Simulation summary

tetragonal OSn, hole transport by r²SCAN + SOC (remark: The undoped crystal's own electrons and holes change the coefficient by 10 μV/K or more up to 10²⁰ per cm³ at 300 K, up to 10²⁰ at 600 K and up to 10²⁰ at 900 K, and the second set's often at heavier doping and lower temperature too. Those values, of which some even have their sign reversed, hang on the gap, and on giving electrons and holes the same relaxation time. r2SCAN usually makes a gap too narrow. HSE06 gives these bands a gap of 0.27 eV) → maximum power factor per unit relaxation time (PF/τ) at room temperature 7.5 ×10¹⁰ W/(m K² s), maximum power factor per unit relaxation time (PF/τ) at 600 K 18 ×10¹⁰ W/(m K² s), maximum power factor per unit relaxation time (PF/τ) at 900 K 29 ×10¹⁰ W/(m K² s)
Y2CoNi (Amm2) by r2SCAN → electric field gradient Vzz at Co -2.54 ×10²¹ V/m², EFG asymmetry (Co) 0.34, Co NQCC (absolute value) 25.8 MHz, highest zero-field quadrupole resonance frequency of the Co nuclei 5.47 MHz, electric field gradient Vzz at Ni -2.48 ×10²¹ V/m², EFG asymmetry (Ni) 0.90
rhombohedral Al₄C₃ (0001)/rhombohedral NaBiO₃ (0001) heterostructure by r²SCAN+rVV10 with HSE06 band edges → hole barrier from the film into the substrate 2.57 eV, electron barrier from the substrate into the film 2.08 eV
B₅BaF₃O₇ (Cmc2₁) by HSE06 → calculated E_gap 8.48 eV
C₁₃H₁₀ClI₂N (C2/c) by r²SCAN+rVV10 → mean Bader basin volume V_Bader of C 10.5 Å³, mean Bader basin volume V_Bader of H 6.1 Å³, mean Bader basin volume V_Bader of N 13.5 Å³, mean Bader basin volume V_Bader of I 46.8 Å³, mean Bader basin volume V_Bader of Cl 32.0 Å³
PtRh₆V₂ (C2/m) by r2SCAN → absorptive part of the interband relative permittivity at 0.5 eV 197, absorptive part of the interband relative permittivity at 0.75 eV 121, absorptive part of the interband relative permittivity at 1 eV 81, absorptive part of the interband relative permittivity at 1.25 eV 76, absorptive part of the interband relative permittivity at 1.5 eV 69, absorptive part of the interband relative permittivity at 2 eV 51
BiSbTe3 (P2/m) by r²SCAN+rVV10 → bulk modulus K 30 GPa
film of hexagonal C (0001) on orthorhombic Ag₃PS₄ (010) by r²SCAN+rVV10 → smallest cross-interface atomic separation 3.25 Å, potential step due to the interface dipole -0.301 eV
SiH4 (I-43m), -0.8% biaxial strain in the (111) plane by optPBE-vdW → volume per atom 13.9 Å3/atom
Be₀.₉In₀.₁O₁.₀₅ on a 4H-SiC substrate by r²SCAN with hybrid band edges (remark: a learned potential made the glass) → hole barrier from the semiconductor into the insulator 2.55 eV
As₄Bi₃Sc (Pc) by r²SCAN+rVV10 → total magnetic moment per atom 0.00 μB/atom
Ag2MnSnS4 (Pmn21) by r²SCAN and PBEsol+U → maximum e33 over all directions 0.37 C/m2, maximum longitudinal piezoelectric strain constant 8.3 pC/N, maximum shear piezoelectric response d_shear 16.7 pC/N, magnitude of the hydrostatic piezoelectric coefficient dh 1.0 pC/N, maximum g33 over all directions 86.0 mV m/N, maximum thickness-mode electromechanical coupling coefficient k_t² 1.5 %
KNaO₆Ta₂ (Amm2), +4.5% biaxial (001) strain at constant perpendicular cell length by LDA → calculated E_gap 2.08 eV
Ag₃AuLa₄ (Pmm2) by r2SCAN → minimum Ag–Ag interatomic distance 3.04 Å, dNN(Ag–Au) 3.09 Å, dNN(La–Au) 3.20 Å, dNN(La–Ag) 3.21 Å
ZrTeS4 (C2/m), sheet, 3 layers by r²SCAN+D3(BJ) → energy of cleavage 0.33 J/m²
FeNiO₆Te (P4₂nm), temperature: 300 K by r²SCAN+U → frequency at 50% cumulative lattice thermal conductivity for 100 nm grains 112 cm^-1, frequency at 90% cumulative lattice thermal conductivity for 100 nm grains 257 cm^-1
C₁₂HNF₁₀ (C2) by r²SCAN+rVV10 → B/G 2.65, compressional wave velocity 3.45 km/s, transverse sound velocity 1.73 km/s, average sound velocity 1.94 km/s, ΘD 261 K, minimum phonon thermal conductivity 0.79 W m⁻¹ K⁻¹
Hf2FeCo6 (C2/m) by PBEsol → shortest Fe–X distance (X in the first shell) 2.318 Å, longest Fe–X distance (X = first-shell neighbor) 2.451 Å
Nb₂Se₃ (P3m1) by r²SCAN+rVV10 → absorptive part of the interband relative permittivity at 3 eV 16, absorptive part of the interband relative permittivity at 5 eV 12
ordered Hg₀.₆Zn₀.₄Te (I4̄m2) by PBE0 → calculated direct gap Eg,dir 1.222 eV
Ni2CuAl3 (Cmmm) by HSE06 → lowest ω_opt(Γ) (< 0 if imaginary) 77.90 cm^-1
CaBi2 (Cmcm) by PBEsol → formation energy -0.60 eV per atom
non-crystalline Al₀.₅₂Si₀.₃Y₀.₁₈O₁.₃₅N₀.₂ by r²SCAN+rVV10 (remark: a learned potential made the glass) → ion-clamped dielectric constant 3.02, static dielectric constant 10.0
non-crystalline Y₀.₄O₀.₆, Mo atom occupying an Y site, averaged over sites by HSE06 (remark: this method missed its lab check; a learned potential made the glass) → unrelaxed charge transition level from E_VBM, +1 → +2 in the +1 geometry 1.50 eV, vertical trap depth below the conduction band edge for q = +1 → +2 3.69 eV, unrelaxed charge transition level from E_VBM, +1 → 0 in the +1 geometry 4.46 eV, vertical trap depth below the conduction band edge for q = +1 → 0 0.77 eV, unrelaxed charge transition level from E_VBM, 0 → +1 in the 0 geometry 1.93 eV, vertical trap depth below the conduction band edge for q = 0 → +1 3.26 eV
B₂F₈InMn (P3̄m1) by r²SCAN+U → electron effective mass 1.80 mₑ
meyerhofferite (CaB₃O₃(OH)₅·H₂O) by r²SCAN and r²SCAN+rVV10 → ε∞ 2.44, lattice contribution to the permittivity ε_latt 2.49, refractive index n 1.56, birefringence Δn 0.056, reflectance in the transparent region below the gap 0.048, electronic contribution to the polarizability 13.0 Å³ per formula unit; vs experiment: refractive index = 1.535 (meyerhofferite, at 589 nm, triclinic crystal)
SnO (001) with a Rh (111) overlayer by r²SCAN+rVV10 → film–substrate separation 2.21 Å
NaO₇P₂Tm (C2) by r2SCAN → electron effective mass for density of states calculations 0.50 mₑ, NC (300 K) 8.8e+18 cm⁻³, energy separation to the next conduction band 1.05 eV, effective mass of holes 4.0 mₑ, m*_DOS,h 4.7 mₑ, effective valence band density of states (300 K) 2.5e+20 cm⁻³
ordered In₀.₅Al₀.₅N (P3m1), pressurized to 4 GPa by LDA → calculated E_gap 1.06 eV; vs experiment: In0.5Al0.5N (alloy, wurtzite, P63mc): optical gap = 2.56 eV (film, sputtered on sapphire, degenerate n-type 10^20-10^21 cm-3, Burstein-Moss shifted)
Al₂Au₄Cu (R3̄m) by r2SCAN → absorptive part of the interband relative permittivity at 3 eV 10, absorptive part of the interband relative permittivity at 5 eV 4.0
orthorhombic BaNb₂O₆ (C222₁), hole transport by HSE06 + SOC (remark: The holes are so heavy that they may hop rather than move in bands, which the calculation assumes) → thermoelectric power (TEP) at 600 K with doping of 1e+18 per cubic centimetre 780 μV/K, thermoelectric power (TEP) at 600 K with doping of 1e+19 per cubic centimetre 582 μV/K, thermoelectric power (TEP) at 600 K with doping of 1e+20 per cubic centimetre 384 μV/K, thermoelectric power (TEP) at 600 K with doping of 1e+21 per cubic centimetre 188 μV/K
CsAu3Se2 (P-3m1), holes by HSE06 + SOC → maximum power factor per unit relaxation time (PF/τ) at room temperature 6.5 ×10¹⁰ W/(m K² s), maximum power factor per unit relaxation time (PF/τ) at 600 K 18 ×10¹⁰ W/(m K² s), maximum power factor per unit relaxation time (PF/τ) at 900 K 32 ×10¹⁰ W/(m K² s)